Calculated properties

1. Cu2CdGeSSe3 (space group Cm, No. 8), pressure: 2 GPa: PBEsol lowest zone-center optical phonon frequency (negative if imaginary) 42.41 cm-1
2. Co(SO4)2 (space group C2/m, No. 12): r²SCAN+U+rVV10 electron DOS effective mass 11 mₑ, electron effective density of states (Nc) at 300 K 9.2e+20 cm⁻³, energy offset of the next same-spin conduction band 0.32 eV, effective mass of holes 12 mₑ, valence-band density-of-states effective mass 10 mₑ, hole effective density of states (Nv) at 300 K 8.5e+20 cm⁻³
3. SbTeSe4 (space group P2/m, No. 10): r²SCAN+rVV10 formation enthalpy -0.09 eV atom⁻¹
4. NaCa2IO6 (space group P21/c): the RPA on formation and cohesion (on r²SCAN's orbitals) ACFDT-RPA formation energy -1.99 eV atom⁻¹, RPA cohesive energy 4.00 eV atom⁻¹
5. Ca2Si9B36C (space group Cm, No. 8): r2SCAN elastic modulus c11 320 GPa, elastic modulus c12 66.6 GPa, elastic modulus c13 89.7 GPa, elastic modulus c22 327 GPa, elastic modulus c23 117 GPa, elastic modulus c33 294 GPa
6. InGa3N2As2 (space group Cmm2): OFR2 mean atomic volume 17.5 Å^3/atom
7. Sc2FeAl4Ge2 (space group I4/mmm, No. 139): rev-vdW-DF2 N(E) within ~0.2 eV of EF 0.457 states/eV per atom
8. CaCrTi(PO4)3 (space group R3c, No. 161): r²SCAN+U formation energy relative to the convex hull 0.0 meV atom⁻¹, density 3.09 g/cm3
9. RuPt2Al3 (space group P4/mmm, No. 123): r2SCAN ratio of absorption cross-section to particle volume for a small sphere suspended in water at wavelengths of 400 to 700 nm 23 μm²/μm³, ratio of absorption cross-section to particle volume for a small sphere suspended in water at wavelengths of 700 to 1350 nm 6.0 μm²/μm³
10. Pb7Se3Te4 (space group R-3m, No. 166), under uniaxial strain of +0.8% in the [0001] direction: HSE06 computed band gap 0.97 eV
11. ordered Mg0.75Hg0.25Se (space group Pmn21, No. 31): r2SCAN index of refraction for a-polarized light 2.281, refractive index nb (E ∥ b) 2.254, refractive index nc (E ∥ c) 2.285
12. Ag5AsSe4 (space group P1, No. 1), positive charge carriers (holes): HSE06 + spin-orbit coupling S at carrier concentration 1e+18 cm⁻³ and T = 600 K 623 uV/K, S at carrier concentration 1e+19 cm⁻³ and T = 600 K 425 uV/K, S at carrier concentration 1e+20 cm⁻³ and T = 600 K 234 uV/K, S at carrier concentration 1e+21 cm⁻³ and T = 600 K 79 uV/K
13. Ti2CoNiSi4 (space group Pm, No. 6): r2SCAN mean atomic volume 12.7 Å^3/atom
14. Ca2CoWO6 (space group C2/m, No. 12): r²SCAN+U largest local spin moment inside an integration sphere 2.61 μ_B
15. C28H32Cl2MnN8O2 (space group P-1, No. 2): r²SCAN+rVV10 shear modulus of elasticity 6.4 GPa, E 16.7 GPa, Poisson's ratio 0.30, density 1.50 g/cm3, bulk modulus 13.5 GPa, universal anisotropic index 1.0
16. CaPdZn (space group Pnma, No. 62): r2SCAN elastic modulus c11 102 GPa, elastic modulus c12 42.4 GPa, elastic modulus c13 51.0 GPa, elastic modulus c22 108 GPa, elastic modulus c23 75.1 GPa, elastic modulus c33 103 GPa